Calculated properties

According to DFT (r2SCAN), orthorhombic Pd2Ge3 (space group Pnma, No. 62) has an atomic volume of 17.2 Å³ per atom.